First-principles data

We ran r2SCAN on Li2B2Se5 (space group Cmcm) and found that its total magnetic moment is 0.00 μB per formula unit.

We ran HSE06 on Ga₂Ir₆YGd₃ (space group R3m) (remark: another spin order may be lower) and found that its magnetic moment is 21.23 μB/formula unit.

We ran r2SCAN on Zn₃MgO₄ (space group Pm3̄m) and found that its net moment per formula unit is 0.00 μB.

When Hf₅Ca₂O₁₂ (space group P1̄) is calculated with r2SCAN, the total spin moment is 0.00 μB per formula unit.

When Pt₃CoFe₂ (space group P2/m) is calculated with HSE12s (remark: another spin order may be lower), the total spin moment is 10.39 μB/formula unit.

When GaLi₃Br₄ (space group Pm3̄m) is calculated with r2SCAN+rVV10, the magnetic moment is 0.00 μB per formula unit.

We ran r2SCAN on Mo₄TaHfMg₁₃CuN₂₀ (space group P2₁) and found that its magnetic moment is 0.00 μB/formula unit.

We ran r2SCAN+rVV10 on Nb₅Hf (space group P3̄m1) and found that its net magnetic moment is 0.00 μB per formula unit.

We ran r2SCAN on In₇MnMg₈F₄₀ (space group C2) (remark: the magnetic order is undecided) and found that its net moment is 4.00 μB/formula unit.

We ran r2SCAN on Ag2Cr2O7 (space group P-1) and found that its magnetic moment per formula unit is 0.00 μB.

We ran r2SCAN on Rh₃NiV₂ (space group Cmmm) and found that its magnetic moment per formula unit is 1.25 μB.

When cubic double perovskite barium iron molybdate is calculated with r2SCAN, the net moment is 4.0 μB/formula unit.

When Co₂MnGe (space group Fm3̄m) is calculated with PBE, the total spin moment per formula unit is 5.00 μB.

We ran r2SCAN on KIn4 (space group I4/mmm) and found that its magnetic moment is 0.00 μB per formula unit.

We ran r2SCAN on zinc aluminum selenide (space group Imma) and found that its magnetic moment per formula unit is 0.00 μB.

We ran PBE+U on škáchaite (CoCaC₂O₆) (remark: other calculations of this phase find no net moment) and found that its magnetic moment is 3.0 μB per formula unit.

We ran r2SCAN on Ti₂HfNaN₄ (space group R3̄m) and found that its net moment per formula unit is 0.00 μB.

We ran r2SCAN on Zr₄SiN₂H (space group Cmcm) and found that its net magnetic moment is 0.00 μB per formula unit.

We ran r2SCAN on MnPr₂TlTe₅ (space group P1) (remark: 4f moments left out) and found that its total magnetic moment is 0.00 μB per formula unit.

When Cr₅Se₇Cl (space group R3m) is calculated with r2SCAN, the total spin moment is 15.00 μB per formula unit.

When LaNiO₄ (space group P1̄) is calculated with r2SCAN+U, the magnetic moment per formula unit is 0.00 μB.

When MnNaSe₂ (space group I4̄m2) is calculated with BEEF-vdW (remark: another spin order may be lower), the total magnetic moment per formula unit is 4.0 μB.

When HfZn3 (space group P63/mmc) is calculated with r2SCAN, the net magnetic moment is 0.00 μB/formula unit.

We ran r2SCAN on Ag₂SrBaRb₄ (space group P3m1) and found that its net magnetic moment is 0.00 μB per formula unit.